DFT results

PET-OMat-S (machine-learned potential) predicts that the Ba-Sr-Pd-Al compound BaSrPdAl (R3m) has a unit cell volume (hexagonal axes) of 445.9 Å³ and a number of atoms in the cell of 12.